Sc5YN6 (P4/mmm); r2SCAN; unit cell volume (Z = 1) 144.8 Å³
monoclinic BiSrO3 (C2/m, No. 12); r2SCAN; unit cell volume (Z = 4) 313.7 Å³
monoclinic Al4CuSb4Te (Cm, No. 8); PBEsol; unit cell volume 564.9 Å³; number of atoms in the cell 20; volume per atom 28.24 Å³
orthorhombic BiCaLi (Pnma, No. 62); optB86b-vdW; unit cell volume (Z = 4) 306.0 Å³; volume per atom 25.50 Å³